Calculated properties

Cu2Sb-type MnAlGe in P4/nmm
functional: HSE06
near-Fermi-level density of states (DOS, window half-width ≈ 0.2 eV): 0.330 states/eV per atom
DOS spin polarization near E_F: -32.92 %
maximum local spin moment: 3.368 μB
experimental value: ordered moment 1.7 μB (Cu2Sb type, for Mn, M(I) site)

Fe2Co2Pt3 in Cmmm
functional: r²SCAN
plasma energy: 5.33 eV
rms Fermi velocity ⟨v_F²⟩^(1/2): 5.54 ×10⁵ m/s
product of electrical resistivity ρ and carrier mean free path λ: 11.6 ×10⁻¹⁶ Ω m²
minimum plasma frequency: 4.60 eV
maximum Drude plasma frequency: 6.11 eV
resistivity × MFP along the best axis: 7.56 ×10⁻¹⁶ Ω m²

Li4Ni3Mn3Nb2O16 in P1
functional: r²SCAN+U
remark: the magnetic order is undecided
net magnetic moment μ: 0.11 Bohr magnetons per atom

(001) Ge3SeS2 surface in P2_1/m, terminated by Se over Ge, from the bulk band edges
functional: HSE06
surface EA: 4.16 eV